| Crystal | Symmetry | System | Functional | Remark | Calculated band gap [eV] | expt. |
|---|---|---|---|---|---|---|
| LiV3O6 | P1 | - | HSE06 | - | 2.3 | - |
| Cu6As4S9 | P1, no. 1 | - | HSE06 | - | 1.1 | - |
| ordered In0.6Ga0.4P0.6As0.4 | Imm2, no. 44 | biaxial ε∥ = +2%, (001) plane | HISS | - | 1.5 | - |
| TiMo2TaS8 | P-6m2 | +0.8% uniaxial strain along [1-100] | GFN1-xTB (tight binding) | doubtful: it relaxed to a cell whose proportions differ from the given one's by over 8% | 0.0 | - |
| thallium magnesium gallium fluoride (TlMgGaF6) | Imma, no. 74 | - | HSE06 | - | 6.7 | - |
| dysprosium gold sulfide (DyAuS2) | R-3m, no. 166 | - | DD-r2SCANH | 4f levels left out | 3.2 | - |
| zirconium arsenide (Zr3As) | Pm-3n, no. 223 | - | HISS | - | 0.0 | - |
| CaBiBS4 | C2/m, no. 12 | - | HSE06 | - | 2.8 | - |
| Sn3Se3S | Cmcm, no. 63 | - | HSE06 | - | 0.0 | - |
| SmFeO3 | Pnma | - | HSE06 | doubtful | 0.9 | optical gap 2.06 eV |
| zinc indium tin nitride (ZnIn2SnN4) | I-4, no. 82 | [100]–[001] shear strain: +6.75% | BLYP | - | 0.0 | - |
| Rb2UO4 | I4/mmm | - | r2SCAN+U | - | 2.5 | - |